r2SCAN+rVV10 predicts that (In$_{2}$O$_{3}$)$_{0.658}$(SnO$_{2}$)$_{0.291}$(Ga$_{2}$O$_{3}$)$_{0.051}$ glass (remark: a learned potential made the glass; this method failed its lab check; its conductivities tend to be low) has a κ$_{AF}$(300 K) of 0.799 W m⁻¹ K⁻¹ and a thermal diffusivity D at T = 300 K of 0.321 mm²/s.